Crystal	Space group	System	Functional	Result
Fe₃Mn₃LiP₄	P6̄m2	transition: Curie	PBE force theorem	θCW (magnetic force theorem) 633 K; force-theorem magnon bandwidth 340 meV; force-theorem spin wave stiffness coefficient 117 meV Å²
Fe₇P	Im3̄m	transition: Curie	PBE force theorem	θCW (magnetic force theorem) 1541 K; force-theorem magnon bandwidth 722 meV; force-theorem spin wave stiffness coefficient 140 meV Å²
IrCoMnSi	F4̄3m	transition: Curie	PBE force theorem	θCW (magnetic force theorem) 955 K; force-theorem magnon bandwidth 514 meV; force-theorem spin wave stiffness coefficient 656 meV Å²
Mn₃Cs₂Te₄	C222	transition: Curie	PBE force theorem	θCW (magnetic force theorem) -1448 K